Compound	Symmetry	Case	Method	Result
GeN8Si4Sn	Pm	+3% biaxial strain in the (001) plane, other dimensions held	DFT-PBE	mean nearest-neighbor separation 1.803 Å; minimum distance from Si to its nearest neighbors 1.746 Å; longest Si–neighbour distance in the first coordination sphere 1.866 Å
Hf2S(10-10) slab	P6_3/mmc	11.7 Å film	DFT-PBE	mean nearest-neighbor separation 2.587 Å; film thickness (nucleus to nucleus) 10.51 Å; separation of the closest pair of atoms 2.526 Å
AsGa2P	P3m1	on the lattice of Al2PAs	DFT-PBEsol	mean nearest-neighbor separation 2.393 Å; mean Ga-site bond distance (CN = 4) 2.414 Å
calcite-type CMgO3	-	+1% biaxial strain in the (0001) plane, other dimensions held	DFT-PBEsol	mean nearest-neighbor separation 1.459 Å; minimum distance from C to its nearest neighbors 1.295 Å; longest C–neighbour distance in the first coordination sphere 1.295 Å
rock-salt TiN	Fm-3m	+2.4% uniaxial strain along [111], other dimensions held	DFT-PBEsol	mean nearest-neighbor separation 2.119 Å; minimum distance from N to its nearest neighbors 2.119 Å; longest N–neighbour distance in the first coordination sphere 2.119 Å
NbB2	P6/mmm	on the lattice of MoB2	DFT-PBEsol	mean nearest-neighbor separation 1.959 Å; mean Nb-site bond distance (CN = 12) 2.391 Å
AlB2-type B2Y	-	+1.5% biaxial strain in the (10-10) plane, other dimensions held	DFT-PBEsol	mean nearest-neighbor separation 2.159 Å; minimum distance from B to its nearest neighbors 1.882 Å; longest B–neighbour distance in the first coordination sphere 1.916 Å
Al2GaSb3(010) slab	Imm2	19.6 Å film	DFT (r2SCAN)	mean nearest-neighbor separation 2.662 Å; film thickness (nucleus to nucleus) 17.97 Å; separation of the closest pair of atoms 2.643 Å
AgNSc3	Pm-3m	on the lattice of Sc3InN	DFT-PBEsol	mean nearest-neighbor separation 2.391 Å; mean Ag-site bond distance (CN = 12) 3.122 Å
B2 RuV	Pm-3m	+5.4% shear strain between [001] and [110]	DFT (r2SCAN)	mean nearest-neighbor separation 2.520 Å; minimum distance from Ru to its nearest neighbors 2.520 Å; longest Ru–neighbour distance in the first coordination sphere 2.652 Å
Li2N2Zr	P-3m1	+1.6% biaxial strain in the (0001) plane, other dimensions held	DFT-PBEsol	mean nearest-neighbor separation 2.133 Å; minimum distance from N to its nearest neighbors 2.103 Å; longest N–neighbour distance in the first coordination sphere 2.254 Å
HfNbSi	P3m1	on the lattice of HfMoSi	DFT-PBEsol	mean nearest-neighbor separation 2.517 Å; mean Nb-site bond distance (CN = 3) 2.471 Å